compound & method & remark & result \\
\hline
potassium(110) on a TiSi-terminated pentatitanium trisilicide (10$\bar{1}$1) substrate & r²SCAN+rVV10 & - & reversible work per unit area to separate the interface into two free surfaces 0.91 J/m^2; W$_{ad}$ (capped at 2γ_metal) 0.26 J/m^2; wetting angle θ 0 deg; equilibrium interfacial distance d$_{0}$ 2.20 angstrom \\
orthorhombic strontium metavanadate (100)/tetragonal zirconia(101) & r²SCAN+rVV10 & - & work per unit area to separate the interface into two free surfaces 0.357 J/m^2; minimum atom–atom distance between film and substrate 2.26 angstrom; interface dipole potential step ΔV -0.777 eV \\
Pnma SrNbO3(010) on Fm-3m BaO(100) & r²SCAN+rVV10 & this method failed a lab check: work of separation & work per unit area to separate the interface into two free surfaces 2.83 J/m^2 \\
tetragonal iron platinum (001)/orthorhombic nickel monosilicide (001) & r²SCAN+rVV10 & - & work per unit area to separate the interface into two free surfaces 4.26 J/m^2; minimum atom–atom distance between film and substrate 2.28 angstrom; work function difference (FePt minus NiSi) -0.0271 eV \\
AgMg(110) on a C-terminated tungsten carbide (0001) substrate & r²SCAN+rVV10 & - & reversible work per unit area to separate the interface into two free surfaces 3.83 J/m^2; W$_{ad}$ (capped at 2γ_metal) 2.18 J/m^2; wetting angle θ 0 deg; equilibrium interfacial distance d$_{0}$ 1.59 angstrom \\
tungsten(110) on a C49-structured titanium disilicide (010) substrate & r²SCAN+rVV10 & this method failed its lab check & reversible work per unit area to separate the interface into two free surfaces 4.54 J/m^2; W$_{ad}$ (capped at 2γ_metal) 4.54 J/m^2; wetting angle θ 81 deg \\
P63/mmc Co(0001) on F-43m CdS(110) & r²SCAN+rVV10 & this method failed a lab check: work of separation & work per unit area to separate the interface into two free surfaces 1.55 J/m^2 \\
trigonal tantalum hemicarbide (10$\bar{1}$0)/monoclinic boron carbide (010) & r²SCAN+rVV10 & this method failed a lab check: work of separation & work per unit area to separate the interface into two free surfaces 4.89 J/m^2 \\
rhombohedral antimony(0001)/cubic ZrMo$_{2}$(100) & r²SCAN+rVV10 & - & work per unit area to separate the interface into two free surfaces 2.96 J/m^2; minimum atom–atom distance between film and substrate 2.77 angstrom; work function difference (Sb minus ZrMo$_{2}$) 0.346 eV \\
orthorhombic barium disilicate (100)/cubic zinc sulfide (111)A & r²SCAN+rVV10 & - & work per unit area to separate the interface into two free surfaces 0.480 J/m^2; minimum atom–atom distance between film and substrate 2.04 angstrom; interface dipole potential step ΔV -1.71 eV \\
monoclinic lanthanum vanadate (001)/marcasite-type osmium diantimonide (010) & r²SCAN+rVV10 & - & work per unit area to separate the interface into two free surfaces 0.44 J/m^2; minimum atom–atom distance between film and substrate 2.14 angstrom; interface dipole potential step ΔV -0.18 eV \\